Compound & Space group & Functional & Magnetocrystalline anisotropy constant [MJ/m³] & Magnetic anisotropy energy (MAE) [meV per magnetic atom] & Anisotropy field [T] & Magnetic hardness parameter & Theoretical limit of the magnetic energy product (BH)_max [kJ/m³] & Spin-only magnetisation [T] \\
\hline
Fe4V3Zn & R-3m & r2SCAN+SOC & 1.02 & 0.092 & 4.7 & 2.06 & 60 & 0.55 \\